DFT results

tetragonal lithium thioantimonate (Li3SbS4) in I-42m, temperature: 300, doping: 19 | a constant relaxation time in r²SCAN | S (n_e = 10¹⁹ cm⁻³, T = 300 K, constant τ) -383 uV/K | Seebeck coefficient at 300 K and a hole concentration of 10¹⁹ cm⁻³ in the constant relaxation time approximation 561 uV/K